Simulation summary

[r²SCAN+rVV10] 1T-NiTe₂(011̄1) surface in P3̄m1, #164, top layer Te, then Ni: scalar surface stress ½ Tr f (positive if tensile) = 0.2 N/m